Calculated properties

formula; method; remark; result
ScSb (100)/AgIn5Se8 (001) stack; r2SCAN+rVV10 with HSE06 band edges; this method failed a lab check: a barrier's change between two metals on one substrate; "n-type barrier height -0.331 eV; p-type barrier height 1.51 eV"
Fm-3m Cu(110) on I-42d AgAlSe2(101); r2SCAN+rVV10 with HSE06 band edges; this method failed a lab check: a barrier's change between two metals on one substrate; "n-type barrier height 0.872 eV; p-type barrier height 1.44 eV"
RhIn/GaAs (001); r2SCAN with HSE06 band edges; this method failed its lab check; "n-type barrier height 0.60 eV; p-type barrier height 0.62 eV"
monolayer WS2/Tl (0001) interface; r2SCAN+rVV10 with HSE06 band edges; this method failed a lab check: a barrier's change between two contacts, against spectra; "n-type barrier height 0.283 eV; p-type barrier height 1.783 eV"
amorphous Al2Zn2O5 on 4H-SiC; r2SCAN with hybrid band edges; "a learned potential made the glass; this method failed a lab check: barrier for electrons"; ΔEc (barrier for electrons) -0.526 eV
I4/mmm MoSi2(001) on Ibam Ba2ZnBi2(010); r2SCAN+rVV10 with HSE06 band edges; this method failed a lab check: a barrier's change between two metals on one substrate; "n-type barrier height 0.17 eV; p-type barrier height -0.14 eV"
monolayer GaSe on Ta(110); r2SCAN+rVV10 with HSE06 band edges; "the sheet didn't stay whole; this method failed a lab check: a barrier's change between two contacts, against spectra"; "n-type barrier height 1.741 eV; p-type barrier height 1.247 eV"
4H-SiC–a-Si0.6Nd0.4O1.1N0.47 interface; r2SCAN with hybrid band edges; "a learned potential made the glass; this method failed a lab check: barrier for electrons; 4f levels left out"; ΔEc (barrier for electrons) 1.41 eV
PdHg (101)/Ag2SO4 (001) stack; r2SCAN+rVV10 with HSE06 band edges; this method failed a lab check: a barrier's change between two metals on one substrate; "n-type barrier height 1.45 eV; p-type barrier height 1.71 eV"
LaCd (110)/LaAsTe (001) stack; r2SCAN+rVV10 with HSE06 band edges; this method failed a lab check: a barrier's change between two metals on one substrate; "n-type barrier height -0.101 eV; p-type barrier height 0.556 eV"
monolayer SnS/ZrSiS interface; r2SCAN+rVV10 with HSE06 band edges; this method failed a lab check: a barrier's change between two contacts, against spectra; "n-type barrier height 1.61 eV; p-type barrier height 0.529 eV"
IrO2 (100)/cubic HfO2 (111) stack; r2SCAN+rVV10 with HSE06 band edges; this method failed a lab check: a barrier's change between two metals on one substrate; "n-type barrier height 3.04 eV; p-type barrier height 2.39 eV"
monolayer MoSSe (Se side down)/Ru (0001) interface; r2SCAN+rVV10 with HSE06 band edges; this method failed a lab check: a barrier's change between two contacts, against spectra; "n-type barrier height 0.941 eV; p-type barrier height 1.01 eV"
TmMg (110)/CaCN2 (01-12) stack; r2SCAN+rVV10 with HSE06 band edges; "this method failed a lab check: a barrier's change between two metals on one substrate; 4f levels left out"; "n-type barrier height 1.28 eV; p-type barrier height 3.58 eV"
PdTe2/β-Ga2O3 (100); r2SCAN with HSE06 band edges; this method failed its lab check; "n-type barrier height 1.35 eV; p-type barrier height 2.84 eV"
Cmcm Pd3Te2(021) on P63/mmc GaSe(0001); r2SCAN+rVV10 with HSE06 band edges; this method failed a lab check: a barrier's change between two metals on one substrate; "n-type barrier height 0.75 eV; p-type barrier height 1.04 eV"
monolayer MoSe2/Cu (100) interface; r2SCAN+rVV10 with HSE06 band edges; this method failed a lab check: a barrier's change between two contacts, against spectra; "n-type barrier height 0.667 eV; p-type barrier height 1.14 eV"
Ca(111) on LaScO3(001) (orthorhombic perovskite structure); r2SCAN+rVV10 with HSE06 band edges; -; n-type barrier height 1.30 eV
PdGe/4H-SiC (0001); r2SCAN with HSE06 band edges; this method failed its lab check; "n-type barrier height 1.67 eV; p-type barrier height 1.47 eV"
NdHg (100)/Bi2Al4O9 (010) stack; r2SCAN+rVV10 with HSE06 band edges; "this method failed a lab check: a barrier's change between two metals on one substrate; 4f levels left out"; "n-type barrier height 0.04 eV; p-type barrier height 3.82 eV"
Eu/CdS (10-10); r2SCAN with HSE06 band edges; "this method failed a lab check: a barrier's change between two contacts on one III–V crystal; this method failed a lab check: a barrier's change between two nitrides or other such compounds on Si or Ge"; "n-type barrier height -0.16 eV; p-type barrier height 2.33 eV"
LaRh2 (110)/CeO2 (110) stack; r2SCAN+rVV10 with HSE06 band edges; this method failed a lab check: a barrier's change between two metals on one substrate; "n-type barrier height 0.727 eV; p-type barrier height 2.75 eV"
Au (111)/Al2Ge2O7 (110) stack, lattice match 4; r2SCAN+rVV10 with HSE06 band edges; this method failed a lab check: a barrier's change between two metals on one substrate; "n-type barrier height 3.44 eV; p-type barrier height 2.22 eV"
In on CdSe(0001); r2SCAN with HSE06 band edges; "this method failed a lab check: a barrier's change between two contacts on one III–V crystal; this method failed a lab check: a barrier's change between two nitrides or other such compounds on Si or Ge"; "n-type barrier height -0.0873 eV; p-type barrier height 1.50 eV"
NiAs (10-11)/Rb2PtS2 (011) stack; r2SCAN+rVV10 with HSE06 band edges; this method failed a lab check: a barrier's change between two metals on one substrate; "n-type barrier height 1.30 eV; p-type barrier height 1.11 eV"
Pd (111)/ScAlO3 (110) stack, lattice match 3; r2SCAN+rVV10 with HSE06 band edges; this method failed a lab check: a barrier's change between two metals on one substrate; "n-type barrier height 2.93 eV; p-type barrier height 3.60 eV"
Rh2Si on Si(001), with segregated Al; r2SCAN with HSE06 band edges; this method failed its lab check; "n-type barrier height 0.65 eV; p-type barrier height 0.47 eV"
LaCd (100)/tetragonal ZrO2 (001) stack; r2SCAN+rVV10 with HSE06 band edges; this method failed a lab check: a barrier's change between two metals on one substrate; "n-type barrier height 0.67 eV; p-type barrier height 5.02 eV"
TiAl (101) deposited on rock salt-structured NaCl (001); r2SCAN+rVV10 with HSE06 band edges; -; n-type barrier height 2.43 eV
NiAl (110)/Na2S (111) stack; r2SCAN+rVV10 with HSE06 band edges; this method failed a lab check: a barrier's change between two metals on one substrate; "n-type barrier height 1.80 eV; p-type barrier height 1.78 eV"
AgMg(110) on MgO(110) (rock salt structure); r2SCAN+rVV10 with HSE06 band edges; -; n-type barrier height 2.72 eV
TaB2 (0001)/AlGa3N4 (010) [wurtzite (11-20)] stack; r2SCAN+rVV10 with HSE06 band edges; this method failed a lab check: a barrier's change between two metals on one substrate; "n-type barrier height 0.89 eV; p-type barrier height 2.84 eV"